DFT results

Calculations on rhombohedral MgTaN2 [R-3m] with r2SCAN+DMFT at 600 K with no U on the anions yield a weight of the conductivity under 0.5 eV by DMFT, as a share of the bands' of 95 %, a daylight transmittance of a 10 nm film by DMFT of 89.7 %, a solar absorptance of a metal's flat surface by DMFT of 47 %, an absorption coefficient at 633 nm by DMFT of 18.4 per μm, a reflectance at 633 nm by DMFT of 54 % and a paramagnet's gap in DMFT's optics of 0.0 eV.